| Formula | Space group | Method | Result |
|---|---|---|---|
| LiNiZnGe | F-43m | r2SCAN | volume of the conventional unit cell (Z = 4) 197.0 Å³ |
| NbWCo2 | P-3 | r2SCAN | volume of the conventional unit cell (80 atoms) 1127 Å³ |
| Ta4WCr3N4 | Amm2 | PBEsol | volume of the conventional unit cell (Z = 2) 269.1 Å³; volume per atom 11.21 Å³ |
| Sc5CN4 | I4/m | PET-OMAD-S (machine-learned potential) | volume of the conventional unit cell 227.2 Å³; number of atoms in the cell 20; volume per atom 11.36 Å³ |
| cubic barium titanium oxide | Pm-3m | optB86b-vdW | volume of the conventional unit cell (5 atoms) 64.40 Å³; volume per atom 12.88 Å³ |
| KBa2La2(BO3)3Te | C222_1 | r2SCAN+rVV10 | volume of the conventional unit cell 1194 Å³; number of atoms in the cell 72; volume per atom 16.59 Å³ |
| VSSe | P-3m1 | PBE+D3(BJ) | volume of the conventional unit cell (Z = 2) 108.0 Å³; volume per atom 18.01 Å³ |
| Sr3AcO3N | Immm | PBE0 | volume of the conventional unit cell (Z = 2) 292.3 Å³ |